* half-Heusler HfNiSn (F-43m): PW91 unit cell volume 228.5 Å³, number of formula units Z 4
* Mo3SnSe8 (Pmm2): rev-vdW-DF2 unit cell volume 263.7 Å³, number of formula units Z 1